Simulation summary

Task: estimate the r2SCAN meta-GGA result for Cu3Au-type TiPt3.
Answer: cell volume V 60.28 Å³ and number of atoms in the cell 4

Q: What does r2SCAN+rVV10 give for Zr4BN3 (space group Cmcm)?
A: The cell volume V is 395.8 Å³ and the number of formula units Z is 4.

Q: What does r2SCAN+rVV10 give for TiWCrC3 (space group P3m1)?
A: The cell volume V is 58.74 Å³ and the number of formula units Z is 1.

Task: estimate the r2SCAN+rVV10 result for Cs2BiCl6 (space group Fm-3m).
Answer: cell volume V (36 atoms) 1118 Å³

Q: What does DFT (PBE) give for VNiSi (space group F-43m)?
A: The cell volume V is 165.4 Å³ and the number of atoms in the cell is 12.

Task: estimate the DFT (PBE) result for NbW (space group Cmmm).
Answer: cell volume V 67.56 Å³, number of atoms in the cell 4 and volume per atom 16.89 Å³

Task: estimate the r2SCAN meta-GGA result for iron germanide (space group I4/mmm).
Answer: cell volume V 116.4 Å³ and number of atoms in the cell 8

Task: estimate the DFT (PBEsol) result for Ag3AuS2 (space group R32).
Answer: cell volume V (hexagonal axes, Z = 3) 409.1 Å³

Task: estimate the GFN1-xTB (tight binding) result for NaCl-type aluminum phosphide.
Answer: cell volume V 138.9 Å³ and number of atoms in the cell 8

Task: estimate the r2SCAN meta-GGA result for GdYZr3N5 (space group R3m).
Answer: cell volume V (hexagonal axes, Z = 3) 392.4 Å³

Task: estimate the r2SCAN+rVV10 result for C11H5AuCl2F5N (space group P-1).
Answer: cell volume V (50 atoms) 635.5 Å³ and volume per atom 12.71 Å³

Q: What does DFT (PBE) give for ScFeGe (space group P-62m)?
A: The cell volume V (9 atoms) is 145.0 Å³.

Task: estimate the SOGGA result for Hg3Zn5S5Se3 (space group P3m1).
Answer: cell volume V 357.3 Å³ and number of atoms in the cell 16

Task: estimate the GFN1-xTB (tight binding) result for InAl4NAs4 (space group R3m).
Answer: cell volume V (hexagonal axes, 30 atoms) 621.0 Å³ and volume per atom 20.70 Å³

Task: estimate the DFT (PBE) result for Ga2NP (space group R3m).
Answer: cell volume V (hexagonal axes, Z = 3) 198.2 Å³

Task: estimate the r2SCAN+rVV10 result for Hg2S (space group Cmcm).
Answer: cell volume V 300.4 Å³ and number of atoms in the cell 12